First-principles data

DD-RSH-CAM run on orthorhombic PbOHI (Pnma), Va_I finished: (+/−) CTL above the VBM = 3.36 eV, (+/−) CTL below the CBM = 0.87 eV
HSE06 run on rhombohedral Y₆TeO₁₂ (R-3), Cl_O, 18f site at (0.04, 0.18, 0.89) finished: (+/−) CTL above the VBM = 3.00 eV, (+/−) CTL below the CBM = 1.75 eV
r²SCAN with HSE06 band edges run on orthorhombic ordered Ba₀.₇₅Sr₀.₂₅O (Cmmm), Hᵢ finished: (+/−) CTL above the VBM = 2.68 eV, (+/−) CTL below the CBM = 0.72 eV
r²SCAN with HSE06 band edges run on trigonal ZnMgSeS (P3m1), Hᵢ finished: (+/−) CTL above the VBM = 1.92 eV, (+/−) CTL below the CBM = 0.94 eV
DD-RSH-CAM run on tetragonal Sn₂CdMgAs₄ (I-4), In_Cd (remark: further charges may be stable) finished: (+/0) CTL above the VBM = 0.95 eV, (+/0) CTL below the CBM = 0.00 eV
HSE06 run on galena (PbS), Bi_Pb (remark: further charges may be stable) finished: (+/0) CTL above the VBM = 0.81 eV, (+/0) CTL below the CBM = 0.00 eV
r²SCAN with HSE06 band edges run on monoclinic Ga₂Ag₂TeS₃ (C2), Va_Ga finished: (−/2−) CTL above the VBM = 1.15 eV, (−/2−) CTL below the CBM = 0.76 eV, (2−/3−) CTL above the VBM = 1.57 eV, (2−/3−) CTL below the CBM = 0.34 eV
HSE06 run on tetragonal SnZnCu₂S₄ (I-4), substitutional vanadium impurity at the tin site finished: (0/−) CTL above the VBM = 0.32 eV, (0/−) CTL below the CBM = 0.98 eV
r²SCAN with HSE06 band edges run on trigonal Mg₂CaAs₂ (P-3m1), Li_Ca finished: (0/−) CTL above the VBM = 0.03 eV, (0/−) CTL below the CBM = 1.88 eV
DD-RSH-CAM run on monoclinic AgRb₂As₃Se₆ (P2₁/c), Va_Se, 4e Wyckoff site, (x, y, z) = (0.25, 0.58, 0.96) (remark: further charges may be stable) finished: (2+/0) CTL above the VBM = 0.65 eV, (2+/0) CTL below the CBM = 1.98 eV
HSE06 run on amorphous TiO₂, La_Ti, site average (remark: this method failed its lab check; a learned potential made the glass) finished: (0/−) CTL above the VBM = 1.13 eV, (0/−) CTL below the CBM = 3.11 eV
DD-RSH-CAM run on orthorhombic GaYS₃ (Ama2), Hᵢ finished: (+/−) CTL above the VBM = 2.63 eV, (+/−) CTL below the CBM = 0.93 eV